{"compound": "cubic Mg2Ge", "method": "DFT (r2SCAN)", "average volume per atom [A^3/atom]": 21.4}
{"compound": "NaIrIn5", "space_group": "P4/mmm", "system": "(001) surface", "method": "DFT (r2SCAN)", "electron work function [eV]": 3.31}
{"compound": "BaCoN", "space_group": "Pnma, #62", "method": "DFT (r2SCAN)", "average volume per atom [A^3/atom]": 20.7}
{"compound": "Sc3AlSi2", "space_group": "Cmcm, #63", "method": "DFT (r2SCAN)", "formation energy per atom [eV/atom]": -0.73}
{"compound": "BaH2TeO2F4", "space_group": "Pmn21, #31", "system": "conduction-band electrons", "method": "r²SCAN + SOC", "remark": "The electrons are so heavy that they may hop rather than move in bands, which the calculation assumes", "thermopower at 600 K for a doping level of 1e+18 cm⁻³ [μV/K]": -803, "thermopower at 600 K for a doping level of 1e+19 cm⁻³ [μV/K]": -604, "thermopower at 600 K for a doping level of 1e+20 cm⁻³ [μV/K]": -406, "thermopower at 600 K for a doping level of 1e+21 cm⁻³ [μV/K]": -204}
{"compound": "SiSe2", "space_group": "I-42d, #122", "system": "nitrogen-for-selenium substitution", "method": "r²SCAN+rVV10 with HSE06 band edges", "remark": "further charges may be stable", "emission FWHM at 300 K for electron capture in charge state 0 [eV]": 0.35}
{"compound": "Al5As2PSe3", "space_group": "Pmm2", "method": "DFT (r2SCAN)", "bulk/shear modulus ratio": 1.72, "longitudinal elastic wave velocity (v_l) [km s⁻¹]": 5.22, "v_t [km s⁻¹]": 2.99, "average sound velocity [km s⁻¹]": 3.32, "Debye temperature θ_D [K]": 345, "glass limit of κ_lat [W/(m K)]": 0.76}
{"compound": "CsVI3", "space_group": "P63/mmc", "method": "r²SCAN+U+rVV10", "effective mass of electrons [mₑ]": 3.50}